Computed values

We ran r²SCAN on LuCuO2 (P63/mmc) (at 600 K) and found that its κ_lat is 8.8 W/mK, its isotope-pure lattice thermal conductivity (LTC) is 8.8 W/mK, its lattice thermal conductivity of a polycrystal with 100 nm grains is 5.2 W/mK, its lattice thermal diffusivity (D_lat) is 3.3 mm²/s, its isochoric volumetric heat capacity is 2.70 MJ/(m³ K) and its heat-capacity-weighted relative anharmonic linewidth (% of phonon frequency) is 3.7.
When a-Hf–Al–Zr–O–N (29.7 at.% Hf, 5.6 at.% Al, 1.9 at.% Zr, 45.9 at.% O and 17 at.% N) is calculated with r2SCAN with HSE06's shift (remark: a learned potential made the glass), the calculated Eg (Tauc) is 3.587 eV and the n at 633 nm is 2.276.
When Sn on Si's site in β-Si3N4 (P63/m) (in the growth that favours it most) is calculated with r2SCAN with HSE06 band edges, the formation energy ΔEf with the Fermi level at the center of the bandgap is 2.90 eV.
When ZrSe2I2 (C2/m) (+2% biaxial strain in the (001) plane, other dimensions held) is calculated with rVV10, the E_strain is 5.548 meV per atom and the average in-plane normal stress (+ tensile, − compressive) is 1.296 GPa.
We ran r2SCAN+rVV10 on FeKSe3U (#63) and found that its Vzz(K) is 0.42 ×10²¹ V/m², its η of the EFG at K is 0.78, its K quadrupolar coupling magnitude is 0.608 MHz, its highest K NQR frequency is 0.333 MHz, its Vzz(Fe) is -1.79 ×10²¹ V/m² and its η of the EFG at Fe is 0.91.
We ran r²SCAN on monazite-type AsLaO4 (#14) and found that its As–O nearest-neighbor distance is 1.68 Å and its La–O nearest-neighbor distance is 2.49 Å.
When Al5NiPdSr (#44) is calculated with r²SCAN, the E_form is -0.58 eV/atom.
When LuRuIn5 (P4/mmm) (on the lattice of LaRuIn5) is calculated with HSE06, the calculated bandgap energy is 0.00 eV.
When holes in Ba3P3Sn (#14) is calculated with r2SCAN + spin-orbit coupling (remark: The undoped crystal's own electrons and holes change the coefficient by 10 μV/K or more up to 10¹⁸ per cm³ at 900 K, and the second set's often at heavier doping and lower temperature too. Those values hang on the gap, and on giving electrons and holes the same relaxation time. r2SCAN usually makes a gap too narrow. HSE06 gives these bands a gap of 1.37 eV), the 600 K Seebeck coefficient when doped to 1e+18 carriers per cubic centimeter is 597 μV K⁻¹, the 600 K Seebeck coefficient when doped to 1e+19 carriers per cubic centimeter is 400 μV K⁻¹, the 600 K Seebeck coefficient when doped to 1e+20 carriers per cubic centimeter is 210 μV K⁻¹ and the 600 K Seebeck coefficient when doped to 1e+21 carriers per cubic centimeter is 53 μV K⁻¹.
When ZrFeIn5 (P4/mmm) is calculated with r²SCAN, the E_form is -0.12 eV/atom.
When Ca2RhNbO6 (P21/c) is calculated with HSE06, the calculated bandgap energy is 2.69 eV.
We ran r²SCAN on OPSbSc3 (#11) and found that its spectral reflectance R(λ) at 450 nm is 38 %, its spectral reflectance R(λ) at 550 nm is 37 %, its spectral reflectance R(λ) at 633 nm is 33 % and its spectral reflectance R(λ) at 650 nm is 33 %.